DFT results

Formula  Symmetry  Theory  Result
InGa3P4  Cm  PET-MAD-S 1.6 (machine-learned potential)  unit-cell volume 344.5 Å³; number of atoms in the cell 16
beta-beryllium oxide  -  PET-OMat-S (machine-learned potential)  unit-cell volume (8 atoms) 58.66 Å³; volume per atom 7.333 Å³